Simulation summary

With DFT (PBEsol), we obtain for PdCo5 [P4/mmm] (under biaxial strain of +3% in the (110) plane, other dimensions fixed) a mean distance to the nearest neighbour of 2.474 Å, a shortest distance from Pd to its first shell of neighbours of 2.576 Å and a longest distance from Pd to its first shell of neighbours of 2.706 Å.
With r2SCAN+rVV10, we obtain for SnS2 (tin disulfide) [R-3m] (in the ZrS2 lattice) a mean distance to the nearest neighbour of 2.575 Å and a mean distance from the Sn site to its 6 nearest neighbours of 2.575 Å.
Calculations on a film with its surfaces parallel to the (001) planes of LiYbO2 (lithium ytterbium oxide) (ca. 7 Å thick, outermost ytterbium exchanged for iron) with DFT (PBEsol) (remark: doubtful) yield a mean distance to the nearest neighbour of 2.084 Å, a height between the outermost atoms of 4.739 Å and a distance from a replaced site to the nearest atom of the rest of the film of 1.884 Å.
Calculations on the (10-10) surface plane of hexagonal zirconium monoxide (film 7.6 angstroms in thickness) with r2SCAN meta-GGA yield a mean distance to the nearest neighbour of 2.184 Å, a distance between the film's outermost nuclei of 5.742 Å and a shortest distance between two atoms of 2.140 Å.
With r2SCAN meta-GGA, we obtain for Al3CoPt2 [P4/mmm] (+1.5% strain along the [110] axis, no transverse cell relaxation) a mean distance to the nearest neighbour of 2.568 Å, a shortest distance from Co to its first shell of neighbours of 2.464 Å and a longest distance from Co to its first shell of neighbours of 2.489 Å.
With r2SCAN meta-GGA, we obtain for K3LuBr6 [C2/m] (on the lattice of K3LaBr6) a mean distance to the nearest neighbour of 2.952 Å and a mean distance from the Lu site to its 6 nearest neighbours of 2.770 Å.
Calculations on Zn6CdS7 [R3m] (under +1.8% shear between [11-20] and [0001]) with HSE06 hybrid DFT yield a mean distance to the nearest neighbour of 2.358 Å, a shortest distance from S to its first shell of neighbours of 2.341 Å and a longest distance from S to its first shell of neighbours of 2.534 Å.
Calculations on Ni2Ru2MoTaSi6 [Cm] (+3% strain along the [001] axis, no transverse cell relaxation) with r2SCAN meta-GGA yield a mean distance to the nearest neighbour of 2.439 Å, a shortest distance from Ru to its first shell of neighbours of 2.448 Å and a longest distance from Ru to its first shell of neighbours of 2.538 Å.
Calculations on AlB2N3 [I-4m2] (+1% biaxial strain in the (001) plane, other dimensions held) with r2SCAN meta-GGA yield a mean distance to the nearest neighbour of 1.660 Å, a shortest distance from B to its first shell of neighbours of 1.625 Å and a longest distance from B to its first shell of neighbours of 1.632 Å.
With r2SCAN meta-GGA, we obtain for AlCu2Ti [Fm-3m] (under biaxial strain of +2% in the (110) plane, other dimensions fixed) a mean distance to the nearest neighbour of 2.604 Å, a shortest distance from Cu to its first shell of neighbours of 2.601 Å and a longest distance from Cu to its first shell of neighbours of 2.647 Å.
Calculations on InGaPSb [R3m] (on the lattice of InAlPSb) with r2SCAN meta-GGA yield a mean distance to the nearest neighbour of 2.556 Å and a mean distance from the Ga site to its 4 nearest neighbours of 2.525 Å.
Calculations on the (10-11) surface plane of Mg2SrAs2 [P-3m1] (film 13.5 angstroms in thickness) with HSE06 hybrid DFT yield a mean distance to the nearest neighbour of 2.749 Å, a distance between the film's outermost nuclei of 11.54 Å and a shortest distance between two atoms of 2.590 Å.
With DFT (PBEsol), we obtain for μ-Co7Nb6 [R-3m] (+2% strain along the [0001] axis, no transverse cell relaxation) a mean distance to the nearest neighbour of 2.515 Å, a shortest distance from Nb to its first shell of neighbours of 2.621 Å and a longest distance from Nb to its first shell of neighbours of 3.105 Å.
Calculations on the (0 1 0) surface plane of NiMo2W3 [Amm2] (film 4.8 angstroms in thickness) with r2SCAN meta-GGA yield a mean distance to the nearest neighbour of 2.488 Å, a distance between the film's outermost nuclei of 4.141 Å and a shortest distance between two atoms of 2.424 Å.
With r2SCAN meta-GGA, we obtain for the (11-20) surface plane of MoTiC [R3m] (film 6.0 angstroms in thickness) a mean distance to the nearest neighbour of 2.038 Å, a distance between the film's outermost nuclei of 4.580 Å and a shortest distance between two atoms of 2.012 Å.
Calculations on the (100) surface of Pd4Au3Sn [I4/mmm] (10.4 Å film) with r2SCAN meta-GGA yield a mean distance to the nearest neighbour of 2.747 Å, a distance between the film's outermost nuclei of 8.768 Å and a shortest distance between two atoms of 2.653 Å.
With r2SCAN meta-GGA, we obtain for CdIn2SiO6 [R3] (+4.5% uniaxial strain along [0001], other dimensions held) a mean distance to the nearest neighbour of 1.933 Å, a shortest distance from In to its first shell of neighbours of 2.082 Å and a longest distance from In to its first shell of neighbours of 2.336 Å.
With r2SCAN meta-GGA, we obtain for Al5As2Sb3 [R-3m] (+2% strain along the [0001] axis, no transverse cell relaxation) a mean distance to the nearest neighbour of 2.738 Å, a shortest distance from Al to its first shell of neighbours of 2.654 Å and a longest distance from Al to its first shell of neighbours of 2.930 Å.
Calculations on Al3Cu2 [P-3m1] (under +2.4% shear between [11-20] and [0001]) with r2SCAN meta-GGA yield a mean distance to the nearest neighbour of 2.452 Å, a shortest distance from Cu to its first shell of neighbours of 2.446 Å and a longest distance from Cu to its first shell of neighbours of 2.892 Å.
Calculations on the (0 1 0) surface plane of Ga3In2As3Sb2 [Cm] (film 8.5 angstroms in thickness) with r2SCAN meta-GGA yield a mean distance to the nearest neighbour of 2.523 Å, a distance between the film's outermost nuclei of 7.280 Å and a shortest distance between two atoms of 2.425 Å.
Calculations on the (1 0 0) surface plane of NiSrSiN [P4/nmm] (film 7.5 angstroms in thickness) with r2SCAN meta-GGA yield a mean distance to the nearest neighbour of 2.025 Å, a distance between the film's outermost nuclei of 5.821 Å and a shortest distance between two atoms of 1.664 Å.
With r2SCAN meta-GGA, we obtain for MnNb2Ta [Immm] (in the HfNb2Mn lattice) a mean distance to the nearest neighbour of 2.744 Å and a mean distance from the Ta site to its 14 nearest neighbours of 2.990 Å.
Calculations on V5S4Se6 [P3m1] (in the Sn5S4Se6 lattice) with r2SCAN+D3(BJ) yield a mean distance to the nearest neighbour of 2.502 Å and a mean distance from the V site to its 6 nearest neighbours of 2.530 Å.
Calculations on Ga2Au2Co [P3m1] with DFT (PBEsol) yield a mean distance to the nearest neighbour of 2.469 Å, a lattice constant a of 4.290 Å, a lattice constant c of 5.089 Å and a mean distance from the Ga site to its first shell of neighbours of 2.728 Å.